{"formula": "MnP3O9", "sg": "Cc", "xc": "r2SCAN+U", "bulk modulus [GPa]": 53}
{"formula": "AgW4", "sg": "I4/m, tetragonal", "xc": "SevenNet-l3i5 (machine-learned potential)", "bulk modulus [GPa]": 251}
{"formula": "PdIn2", "sg": "Fm-3m", "xc": "PET-OMat-S (machine-learned potential)", "bulk modulus [GPa]": 71}
{"formula": "B2 RuV", "sg": "Pm-3m, cubic", "xc": "r2SCAN", "bulk modulus [GPa]": 250}
{"formula": "Zr2CO", "sg": "R-3m", "xc": "r2SCAN", "bulk modulus [GPa]": 209}
{"formula": "Pb2Pt3", "sg": "Pnma, orthorhombic", "xc": "r2SCAN", "bulk modulus [GPa]": 120}
{"formula": "InCo4BaO7", "sg": "P1, triclinic", "xc": "r2SCAN+U", "bulk modulus [GPa]": 131}
{"formula": "Sn3GaAg12", "sg": "P4/mmm, tetragonal", "xc": "r2SCAN", "bulk modulus [GPa]": 90}
{"formula": "Sn4AgPd3Y2", "sg": "P-4m2, tetragonal", "xc": "r2SCAN", "bulk modulus [GPa]": 99}
{"formula": "SnGaZr4N2", "sg": "P-6m2, hexagonal", "xc": "r2SCAN", "bulk modulus [GPa]": 152}
{"formula": "Pd7Ir4Mn9", "sg": "P4mm, tetragonal", "xc": "r2SCAN", "bulk modulus [GPa]": 169}
{"formula": "TaLi7O6", "sg": "R3, rhombohedral", "xc": "r2SCAN", "bulk modulus [GPa]": 103}
{"formula": "CuRh2", "sg": "P-3m1, trigonal", "xc": "r2SCAN", "bulk modulus [GPa]": 235}
{"formula": "PdAuSnSb", "sg": "P3m1", "xc": "r2SCAN", "bulk modulus [GPa]": 100}
{"formula": "NbTiSi4", "sg": "F222, orthorhombic", "xc": "PBEsol", "bulk modulus [GPa]": 170}
{"formula": "TiRbP2O7", "sg": "P2_1/c, monoclinic", "xc": "r2SCAN+U", "bulk modulus [GPa]": 55}